First-principles data

Ag2 Ti3 [I4/mmm] by DFT (r2SCAN) => total magnetic moment 0.44 μB per formula unit